Within DFT-r2SCAN, hexagonal dysprosium manganese carbide (Dy12Mn5C15) (space group P-62m, hexagonal) (remark: metallic, and in good metals electrons carry most of the heat) is found to have a Pugh's ductility index (B/G) of 1.57, a longitudinal sound velocity vL of 5.12 km/s, a transverse speed of sound of 3.00 km/s, a Debye sound velocity vD of 3.33 km/s, a θD of 402 K and a κph,min of 1.0 W m-1 K-1.
TiNb2O7 (space group P1) was studied in DFT-HSE06, where its optical permittivity ε_opt equals 4.69, its min ω_opt(Γ) equals 58 cm^-1 and its top of the phonon spectrum at Γ with the LO–TO correction applied equals 1073 cm^-1.
Within r²SCAN+rVV10, orthorhombic rubidium cerium palladium sulfide (Rb2CePd3S6) (space group Fmmm, orthorhombic) is found to have an electron m* (∥ a) of 7.5 mₑ and a me* along c of 8.4 mₑ.
A scandium vacancy (V_{Sc}) in monoclinic wolframite scandium niobate was studied in r²SCAN with HSE06 band edges (remark: further charges may be stable), where its no. of unpaired electrons for defect charge +2 equals 1, its no. of unpaired electrons for defect charge +1 equals 0.00 and its no. of unpaired electrons for defect charge -3 equals 0.00.
Within r²SCAN+rVV10 with HSE06 band edges, a Sn (110) [I41/amd]/SrN6 (011) [Fddd] stack (remark: this method failed a lab check: a barrier's change between two metals on one substrate) is found to have a Schottky barrier to the conduction band of 2.22 eV and a Schottky barrier to the valence band of 2.69 eV.
tetragonal aluminum niobium vanadium oxide (AlNbVO6) (space group P42nm, tetragonal) was studied in DFT-HSE06, where its largest magnitude of the magnetisation integrated over one V-centred atomic sphere equals 0.81 μ_B.
Within r²SCAN+rVV10 shifted to the HSE06 gap, trigonal thallium bismuth chloride (Tl3Bi2Cl9) (space group P321, trigonal) is found to have a refractive index in the long-wavelength limit of 2.06, an optical permittivity ε_opt of 4.23, an index of refraction at 589 nm of 2.14, a birefringence in the long-wavelength limit of 0.006, an optical birefringence at 589 nm of 0.008 and an Abbe number (νd) of 17.
A neutral oxygen vacancy (V_{O}) in cubic yttrium manganese oxide (YMn7O12) (space group Im-3, cubic) (relative to the pure elements, supercell of 40 atoms) was studied in DFT-HSE06 (remark: not the ground state; doubtful: it includes the strain energy of another functional's geometry), where its ΔEf equals 2.52 eV.
A random alloy of Cd0.938Rh0.062Se (space group P63mc) was studied in DFT-HSE06, where its theoretical band gap Eg equals 1.02 eV.
Within r²SCAN+rVV10, rhombohedral cesium lanthanum cerium sulfide (Cs3La3CeS8) (space group R-3m, rhombohedral) is found to have a 5p orbital population per Cs atom (occupied states) of 6.0, a VBM-referenced center of mass of the occupied Cs 5p partial DOS of -7.44 eV, a 5d orbital population per La atom (occupied states) of 1.7, a 4f orbital population per La atom (occupied states) of 0.2, a VBM-referenced center of mass of the occupied La 4f partial DOS of -0.54 eV and a 5d orbital population per Ce atom (occupied states) of 2.1.
Within DFT-r2SCAN, trigonal barium calcium silver phosphide (BaCaAg2P2) (space group P-3m1, trigonal) is found to have a magnitude of the Ca quadrupole coupling constant of 0.249 MHz, a highest-frequency Ca NQR line of 0.053 MHz, a Vzz(Ag) of 20.8 ×10²¹ V/m², an EFG asymmetry (Ag) of 0.00, a Vzz(P) of -3.79 ×10²¹ V/m² and an EFG asymmetry (P) of 0.00.
Within r²SCAN+rVV10, the 155Gd Mössbauer spectrum of FrGdGeS4 (space group P212121) is found to have a Gd IS (vs. SmPd3 source) of 0.56 mm/s, an electric quadrupole interaction parameter eQV_zz for gadolinium of -3.37 mm/s, a Vzz(Gd) of -7.66 ×10²¹ V/m² and an EFG asymmetry (Gd) of 0.62.